Simulation summary

| compound | symmetry | theory | remark | net magnetic moment per formula unit [μB] |
|---|---|---|---|---|
| cubic Ba2BiTaO6 | Fm-3m | r2SCAN | - | 0.00 |
| monoclinic NiPtMnCo2Fe5 | Pm | r2SCAN | another spin order may be lower | 22.32 |
| trigonal WBeO4 | P3121 | r2SCAN+U | - | 0.00 |
| triclinic RuCr2S5 | P-1 | r2SCAN+rVV10 | - | 0.00 |
| tetragonal Sr3BN3 | P4/mmm | r2SCAN | - | 0.00 |
| TaMo3 | Immm | r2SCAN | - | 0.00 |
| tetragonal Co6BSnPb | P42/mmc | PBEsol | another spin order may be lower | 2.54 |
| hexagonal Cr2YAs3 | P63/mmc | r2SCAN+rVV10 | - | 0.00 |
| hexagonal PdRuFe2P4 | P63/mmc | r2SCAN+rVV10 | - | 0.00 |
| tetragonal NdLaO2Te | I4mm | HSE06 | 4f moments left out | 0.00 |
| tetragonal NaB2AsO6 | I41/a | r2SCAN | - | 0.00 |
| monoclinic Nb2O5 | P21/c | r2SCAN | - | 0.00 |
| monoclinic YLi2SiN3 | C2/m | r2SCAN | - | 0.00 |
| RuAg4 | P-1 | LDA | not the ground state | 0.00 |
| rhombohedral Bi2GeS4 | R-3m | vdW-DF3-opt2 | - | 0.00 |
| hexagonal Ti4C2S3 | P63/mmc | r2SCAN | - | 0.00 |